Simulation summary

* rhombohedral MgSb2Te4 in R-3m, No. 166, p-type carriers: HSE06+SOC absolute Seebeck coefficient S(T = 600 K) at doping level N = 1e+18 cm⁻³ 438 uV/K, absolute Seebeck coefficient S(T = 600 K) at doping level N = 1e+19 cm⁻³ 287 uV/K, absolute Seebeck coefficient S(T = 600 K) at doping level N = 1e+20 cm⁻³ 134 uV/K, absolute Seebeck coefficient S(T = 600 K) at doping level N = 1e+21 cm⁻³ 108 uV/K